Within DFT-r2SCAN, MoV3O6 (space group No. 146) is found to have a unit cell volume (hexagonal axes, Z = 3) of 308.4 Å³ and a volume per atom of 10.28 Å³.

ZnCoTi2 (space group No. 123) was studied in DFT-r2SCAN, where its unit cell volume equals 56.08 Å³ and its number of formula units Z equals 1.

Ni5Te8 (space group No. 164) was studied in PET-OMat-S (machine-learned potential), where its unit cell volume equals 280.4 Å³ and its number of formula units Z equals 1.

Al2SrTe4 (space group No. 97) was studied in rev-vdW-DF2, where its unit cell volume equals 467.1 Å³ and its number of atoms in the cell equals 14.

Ti11O18 (space group No. 1) was studied in DFT-r2SCAN, where its unit cell volume (Z = 1) equals 305.1 Å³.

Cu3Ni2 (space group No. 166) was studied in DFT-r2SCAN, where its unit cell volume (hexagonal axes) equals 164.4 Å³ and its number of formula units Z equals 3.

Within DFT-PBEsol, CaGeTe2 (space group No. 227) is found to have a unit cell volume of 1841 Å³ and a number of atoms in the cell of 64.

orthorhombic calcium dichloride (space group No. 58) was studied in DFT-HSE06, where its unit cell volume (Z = 2) equals 172.4 Å³.

carbon dioxide (space group No. 166) was studied in r2SCAN+rVV10, where its unit cell volume (hexagonal axes, 9 atoms) equals 122.0 Å³.

Within DFT-r2SCAN, Zn8Nb3Hf (space group No. 156) is found to have a unit cell volume of 181.2 Å³ and a number of atoms in the cell of 12.

Within DFT-PBEsol, α-phosphorus(V) nitride (space group No. 15) is found to have a unit cell volume (32 atoms) of 396.7 Å³.

zinc metasilicate (space group No. 161) was studied in mBEEF, where its unit cell volume (hexagonal axes, Z = 6) equals 252.4 Å³.

Hf3Zr2TiSn2 (space group Fmmm) was studied in GAM, where its unit cell volume (32 atoms) equals 685.1 Å³.

In2Sc4O (space group No. 139) was studied in MACE-MPA-0 (machine-learned potential), where its unit cell volume (Z = 2) equals 286.3 Å³ and its volume per atom equals 20.45 Å³.

Within PET-OMAD-S (machine-learned potential), MgPdGa (space group P-62m) is found to have a unit cell volume of 144.1 Å³, a number of atoms in the cell of 9 and a volume per atom of 16.01 Å³.

Within revTPSS, Al3Cu3Pt2 (space group No. 189) is found to have a unit cell volume (8 atoms) of 110.8 Å³ and a volume per atom of 13.85 Å³.